Calculated properties

With r2SCAN, we obtain for tetragonal Al1 Zr2 (I4/mcm) a resistivity–mean free path product along the worst axis of 15.7 ×10⁻¹⁶ Ω m².
With PET-MAD-S 1.6 (machine-learned potential), we obtain for Pb incorporated on the In sublattice in orthorhombic In2 P1 Pt8 (Cmmm) (1-in-6 replacement) a substitution energy of 1.39 eV.
With HSE06, we obtain for tetragonal Au1 Nb1 Ti1 (P4/nmm) (under an applied pressure of 16 GPa) a min. optical phonon freq. at Γ (imag. as negative) of 97.26 cm⁻¹.
With r2SCAN, we obtain for SnP (R3m) a net magnetic moment μ of 0.00 Bohr magnetons per atom.
With r2SCAN+U+rVV10, we obtain for orthorhombic NH4MnPO4·H2O (Pnma) a 2p-projected electron count per N site in the occupied bands of 4.2, an occupied N 2p band centre relative to the VBM of -8.42 eV, a 1s-projected electron count per H site in the occupied bands of 0.4, an occupied H 1s band centre relative to the VBM of -8.59 eV, a 3d-projected electron count per Mn site in the occupied bands of 5.2 and an occupied Mn 3d band centre relative to the VBM of -2.04 eV.
With r2SCAN+rVV10 with HSE06 band edges, we obtain for S vacancy in HgCd2S3 (Cmc21) (site 4a at 0 0.17 0.62, in the growth that favours it most) (remark: further charges may be stable) a formation energy (EF = Eg/2) of 1.32 eV.
With r2SCAN+rVV10, we obtain for Pt(111) [Fm-3m] on a Hf2N2S(0001) [P-3m1] substrate (remark: this method failed a lab check: work of separation) a work of interfacial separation of 2.14 J m⁻².
With r2SCAN+rVV10, we obtain for tetragonal Sb1 Te4 Y5 (I4/mmm) an elastic constant C11 of 106 GPa, an elastic constant C12 of 62.9 GPa, an elastic constant C13 of 46.4 GPa, an elastic constant C33 of 76.2 GPa, an elastic constant C44 of 18.5 GPa and an elastic constant C66 of 80.5 GPa.